tetragonal Cs₂LiGaCl₆ (P4/mmm) / GGA-PBEsol / volume of the conventional unit cell: 259.4 Å³ / number of formula units Z: 1 / volume per atom: 25.94 Å³
Ge2SiSe6 (C2/c) / r²SCAN+rVV10 / cell volume V: 959.8 Å³ / number of formula units Z: 4 / volume per atom: 26.66 Å³
tetragonal ZrTiSi (I4/mmm) / GGA-PBEsol / unit cell volume: 204.8 Å³ / number of atoms in the cell: 12
rhombohedral SrSn₂Bi₂ (R-3m) / r²SCAN / volume of the conventional unit cell (hexagonal axes): 516.9 Å³ / number of atoms in the cell: 15 / volume per atom: 34.46 Å³